Computed values

r2SCAN predicts that TiNbCu4 [Immm, #71] has a volume of 13.2 Å3/atom.